First-principles data

r2SCAN+rVV10 gives InAlP2Se8 [P222] an electron effective mass along [010] of 2.1 mₑ, an electron effective mass me* along the a direction of 3.9 mₑ and an electron effective mass me* along the c direction of 4.4 mₑ. r2SCAN+rVV10 predicts that WO2I2 [P4/mmm] has a CIE 1976 lightness of 75, an a* of -3, a CIE b* of 16 and a chroma C* of 16. r2SCAN with HSE06 band edges predicts that a sulfur interstitial (S_i) in perovskite strontium hafnium sulfide (optimal growth conditions for forming the defect) (remark: further charges may be stable) has an energy of formation for net charge -2 with the electron chemical potential at the VBM of 5.63 eV. r2SCAN gives rhombohedral Ca4Ag3 [R-3m] a width of the photon-energy range with hyperbolic dispersion of 0.00 eV and an absorptive part ε2 of the interband dielectric function averaged from 800 to 2500 nm of 38. r2SCAN predicts that Rb2OsO2F4 [C2/m] has an electron occupation of the 4p subshell per rubidium atom of 6.0, a mean energy of the filled rubidium 4p states measured from the valence band edge of -9.39 eV, an electron occupation of the 5d subshell per osmium atom of 5.1, a mean energy of the filled osmium 5d states measured from the valence band edge of -4.71 eV, an electron occupation of the 2p subshell per oxygen atom of 4.7 and a mean energy of the filled oxygen 2p states measured from the valence band edge of -3.45 eV. r2SCAN with spin–orbit coupling gives orthorhombic Ba3CrO6 [Cmc2_1] (remark: The undoped crystal's own electrons and holes change the coefficient by 10 μV/K or more up to 10¹⁸ per cm³ at 600 K and up to 10¹⁹ at 900 K, and the second set's often at heavier doping and lower temperature too. Those values hang on the gap, and on giving electrons and holes the same relaxation time. r2SCAN usually makes a gap too narrow. HSE06 gives these bands a gap of 1.86 eV) an intrinsic S at T = 600 K (DOS scattering model) of 839 μV K⁻¹ and an intrinsic S at T = 900 K (DOS scattering model) of 564 μV K⁻¹. r2SCAN predicts that rhombohedral YSc(BO3)2 [R-3] (calculated at 600 K) has a size of cubic forces relative to harmonic forces in per cent for classical thermal motion of 20, a Γ_4ph as a percentage of Γ_total for heat-carrying phonons of 9 and a percent of lattice heat conduction due to interband phonon tunneling of 12. LC-ωPBE gives orthorhombic ordered RbBr0.75I0.25 [Cmmm] a min. optical phonon freq. at Γ (imag. as negative) of 30.25 cm⁻¹. r2SCAN with spin–orbit coupling predicts that holes in Ag3AsS4 [P-43n] (remark: The undoped crystal's own electrons and holes change the coefficient by 10 μV/K or more up to 10¹⁸ per cm³ at 600 K and up to 10¹⁹ at 900 K, and the second set's often at heavier doping and lower temperature too. Those values, of which some even have their sign reversed, hang on the gap, and on giving electrons and holes the same relaxation time. r2SCAN usually makes a gap too narrow. HSE06 gives these bands a gap of 1.38 eV) has a thermopower at 600 K for a doping level of 1e+18 cm⁻³ of 686 μV K⁻¹, a thermopower at 600 K for a doping level of 1e+19 cm⁻³ of 539 μV K⁻¹, a thermopower at 600 K for a doping level of 1e+20 cm⁻³ of 342 μV K⁻¹ and a thermopower at 600 K for a doping level of 1e+21 cm⁻³ of 151 μV K⁻¹. r2SCAN+rVV10 gives monoclinic CaGeS2 [P2_1/m] an energy offset between the first and second valence bands of 0.10 eV. r2SCAN+U and HSE06 gives monoclinic MnFeV4O12 [C2] an elastic stiffness C44 of 22.0 GPa, an elastic stiffness C55 of 29.4 GPa, an elastic stiffness C66 of 18.3 GPa, an elastic stiffness C15 of -2.9 GPa, an elastic stiffness C25 of -6.2 GPa and an elastic stiffness C35 of -1.3 GPa. r2SCAN with spin–orbit coupling predicts that trigonal RbFeTeO6 [P312] has a spin-only saturation magnetization μ₀M_s of 0.25 T. r2SCAN predicts that orthorhombic Ni3Rh2 [Immm] has a saturation magnetisation μ_0M_s of 0.86 T and a P(EF) of -62 %. r2SCAN+rVV10 gives glassy aluminum tantalum tellurium oxide (Al/(Al+Ta+Te) = 0.32, Ta/(Al+Ta+Te) = 0.07) (remark: a learned potential made the glass) an average Born dynamical charge of aluminum of 3.13 e, an average Born dynamical charge of oxygen of -2.05 e, an average Born dynamical charge of tantalum of 5.71 e and an average Born dynamical charge of tellurium of 3.96 e. r2SCAN+rVV10 with HSE06 band edges predicts that a vacancy on the selenium sublattice (V_Se) in monoclinic K2AgAs3Se6 [P2_1/c] (4e (0.09, 0.22, 0.06)) (remark: further charges may be stable) has a ZPL (e⁻ capture at q = +1) of 1.45 eV, a lattice relaxation energy for electron capture by the +1 charge state of 0.51 eV, an average phonon energy for electron capture in charge state +1 of 12 meV, a lower limit of the Huang-Rhys parameter for electron capture at q = +1 of 41.8, a classical NMP barrier (e⁻ capture, initial charge state +1) of 0.44 eV and a peak photon energy emitted if electron capture by the +1 charge state is radiative of 0.94 eV. r2SCAN gives monoclinic Ta2RuRh [C2/m] an interband contribution to ε2 at 3 eV of 22 and an interband contribution to ε2 at 5 eV of 14.